DFT results

HSE06 run on BeAl2SiN4 (space group I-42m) finished: total magnetic moment per formula unit = 0.00 μB
r²SCAN run on tetragonal Zr2TiNi2 (space group #127) finished: total magnetic moment per formula unit = 0.00 μB
r2SCAN+rVV10 run on cubic Mg4NiRh6Bi6 (space group #229) finished: total magnetic moment per formula unit = 0.00 μB
r2SCAN+rVV10 run on ZnF2 (space group Pbcn) finished: total magnetic moment per formula unit = 0.00 μB